Computed values

| Crystal | Space group | measured | Theory | Phonon entropy Sph(50 K) [J/(mol K)] | Phonon entropy Sph(100 K) [J/(mol K)] | Phonon entropy Sph(200 K) [J/(mol K)] | Phonon entropy Sph(298 K) [J/(mol K)] | Phonon entropy Sph(600 K) [J/(mol K)] | Phonon entropy Sph(1000 K) [J/(mol K)] |
|---|---|---|---|---|---|---|---|---|---|
| monoclinic Eu(OH)I | C2/m | - | DFT (r2SCAN) | 26.8 | 57.6 | 100.4 | 130.4 | 189.6 | 235.2 |
| hexagonal Zr₅CuBi₃ | P6₃/mcm | - | DFT (r2SCAN) | 41.4 | 128.7 | 259.2 | 343.8 | 497.7 | 612.0 |
| orthorhombic Mg₂MnSe₃ | Imm2 | - | r²SCAN+rVV10 | 28.8 | 75.0 | 151.2 | 204.6 | 305.4 | 380.4 |
| hexagonal La₃MnAlS₇ | P6₃ | - | DFT (r2SCAN) | 37 | 121 | 268 | 372 | 571 | 722 |
| BiVO(PO4) | P-1 | - | r²SCAN+U | 12.8 | 40.8 | 100.0 | 150.4 | 263.2 | 357.6 |
| orthorhombic calcium tellurate (CaTeO₄) | Pbcn | - | DFT (r2SCAN) | 7.2 | 26.4 | 72.0 | 111.6 | 199.2 | 271.8 |
| monoclinic barium tetrafluoroborate (Ba(BF₄)₂) | C2/m | - | DFT (r2SCAN) | 34 | 94 | 186 | 255 | 408 | 537 |
| orthorhombic diindium trisulfide (In₂S₃) | Cmc2₁ | In2S3 (I41/amd): standard entropy = 163.6 J/(mol K) (298.15 K) | r²SCAN+rVV10 | 22.0 | 58.0 | 119.0 | 162.5 | 245.5 | 308.5 |
| orthorhombic Ca₃Te₂Se | Immm | - | r²SCAN+rVV10 | 28.2 | 87.0 | 174.0 | 230.4 | 333.0 | 408.6 |
| monoclinic CoTeO₄ | P2/m | - | r²SCAN+U+rVV10 | 8.4 | 27.0 | 69.0 | 108.0 | 195.6 | 268.2 |
| orthorhombic KNaS | Pnma | - | DFT (r2SCAN) | 10.2 | 36.0 | 77.7 | 105.6 | 156.6 | 194.4 |
| orthorhombic ordered Mg₀.₂₅Cd₀.₇₅Te | Amm2 | - | r²SCAN+rVV10 | 19.4 | 41.6 | 71.4 | 90.4 | 124.6 | 150.0 |